Computed values

gold monosulfide (AuS) (#15) by r²SCAN -> ΔE_hull 77 meV per atom, cohesive energy (E_coh) 3.24 eV per atom, N(EF) 0.27 per eV per atom, Sommerfeld constant without mass enhancement 1.30 mJ/(mol K²), crystal density 9.37 g/cc, formation energy per atom including spin-orbit coupling -0.052 eV per atom
α-TiPd by PBEsol+DMFT -> γ 7.024 mJ/(mol K²)
MgNi5 (#189) by PBEsol+DMFT -> γ 73.02 mJ/(mol K²)
Ba2Mn2S5 (#123) by r²SCAN -> ΔE_hull 93 meV per atom, cohesive energy (E_coh) 4.35 eV per atom, N(EF) 0.31 per eV per atom, Sommerfeld constant without mass enhancement 6.66 mJ/(mol K²), crystal density 4.17 g/cc
Y3MgNi8 (#160) by r²SCAN -> ΔE_hull 3 meV per atom, cohesive energy (E_coh) 4.63 eV per atom, N(EF) 0.58 per eV per atom, Sommerfeld constant without mass enhancement 16.6 mJ/(mol K²), crystal density 7.25 g/cc
amorphous FeSiBP (atomic ratio Fe:Si:B:P = 57:20:5:18) by r²SCAN (remark: a learned potential made the glass) -> vibrational entropy at 300 K 3.01 k_B per atom, zero-point energy 47.1 meV per atom
Ti7Zn3 (#12) by r²SCAN -> ΔE_hull 38 meV per atom, cohesive energy (E_coh) 3.84 eV per atom, N(EF) 0.70 per eV per atom, Sommerfeld constant without mass enhancement 16.5 mJ/(mol K²), crystal density 5.48 g/cc
Sc3NiCu2 (#65), 2 GPa by PBEsol+DMFT -> γ 9.438 mJ/(mol K²)
amorphous Zr67B22Nb11 by r²SCAN (remark: a learned potential made the glass) -> vibrational entropy at 300 K 3.82 k_B per atom, zero-point energy 39.4 meV per atom
MoPNSe3 (#12) by PET-MAD, harmonic, on a structure that the potential relaxed and DFT didn't -> upper edge divided by lower edge of the lowest-frequency gap in the phonon spectrum computed with a machine-learning force field (1 without a gap) 1.19, ZPE (MLIP) 55.0 meV per atom, harmonic lattice entropy at 298 K from ML force field phonons 163.8 J/(mol K)
Al2PSb (R-3m) by PBEsol -> lowest zone-centre optic mode frequency (negative when imaginary) 112.5 cm^-1, direction-averaged CLTE at 300 K 13.85 ppm/°C, Gruneisen gamma at 300 K 1.721, constant-pressure heat capacity (Cp) at 300 K 95.68 J/(mol K), S(298.15 K) 129.56 J/(mol K)
ZrVS3Se (#156), cell parameters taken from ZrSnS3Se by PBEsol+DMFT -> γ 88.74 mJ/(mol K²)
Zr2NbC2 (#15) by PBEsol+DMFT -> γ 5.020 mJ/(mol K²)
Mg2GaAl3 (#166) by r²SCAN -> ΔE_hull 47 meV per atom, cohesive energy (E_coh) 2.87 eV per atom, N(EF) 0.33 per eV per atom, Sommerfeld constant without mass enhancement 4.62 mJ/(mol K²), crystal density 3.03 g/cc
AlB2-type titanium diboride (#191) by r²SCAN -> Eliashberg coupling constant λ 0.12, partial λ of the lowest three phonon branches relative to λ_tot 54 %, superconducting critical temperature Tc 0.00 K, superconducting Tc from anisotropic theory 0.00 K, phonon-enhanced Sommerfeld coefficient 1.1 mJ/(K² mol of formula units), Fermi-level density of states g(EF) summed over spin 0.13 per eV per atom [expt.: Sommerfeld coefficient = 1.401 mJ/(mol K²)]
LiCuO2 (#166) by harmonic phonons (r2SCAN+U, with PBEsol+U's Born charges) -> ratio of upper to lower edge of the lowest phonon band gap (r2SCAN+U, 1 if no gap) 1, zero-point energy (r2SCAN+U) 67.2 meV per atom, lattice vibrational entropy at 298 K from r²SCAN+U harmonic phonons 63.2 J/(mol K), r2SCAN+U harmonic constant-volume heat capacity at 298 K 76.8 J/(mol K), CV/V (r2SCAN+U, harmonic, T = 298 K) 3.74 MJ/(m³·K)